Calculated properties

crystal; symmetry; method; MCA constant [MJ/m³]
monoclinic Cu1 Mn1 S3 Sr1; P2₁/m; r2SCAN+SOC; 0.070